Calculated properties

At the Stillinger-Weber (force field) level, Cd3Zn5S8 [P3m1] shows a unit cell volume of 344.7 Å³ and a number of formula units Z of 1.
At the PBEsol level, In$_2$AgNi [Fm-3m] shows a volume of the unit cell (16 atoms) of 274.3 Å³.
According to EAM (force field), Ti2CuPd5 [I4/mmm] has a unit cell volume of 246.1 Å³ and a number of atoms in the cell of 16.
At the rev-vdW-DF2 level, SnMgO$_2$ [P2$_1$/m] shows a unit cell volume (8 atoms) of 129.5 Å³ and a volume per atom of 16.18 Å³.
At the r2SCAN+rVV10 level, NaI [Fm-3m] shows a unit cell volume (8 atoms) of 261.7 Å³.
According to r2SCAN, Mn2NiGe [I4/mmm] has a volume of the conventional unit cell (8 atoms) of 105.4 Å³.
At the r2SCAN level, Nb$_{2}$WTiO$_{8}$ (niobium tungsten titanium oxide) [Pm] shows a cell volume (12 atoms) of 135.8 Å³.
According to r2SCAN+rVV10, L12 Au$_3$Ag [Pm-3m] has a conventional cell volume of 68.48 Å³ and a number of formula units Z of 1.